Simulation summary

At the r²SCAN level, La₂Zr₂O₅S₂ in I4/mmm, no. 139 (at 300 K) shows a phonon thermal conductivity (κ_ph) of 7.6 W/m-K, a lattice thermal conductivity without isotope scattering of 7.6 W/m-K, a lattice thermal conductivity including grain-boundary scattering (100 nm grains) of 4.6 W/m-K, a phonon thermal diffusivity of 3.9 mm²/s, a C_V/V of 1.93 MJ/(m³ K) and an anharmonic phonon line width in % of frequency (heat-capacity-weighted average) of 2.2.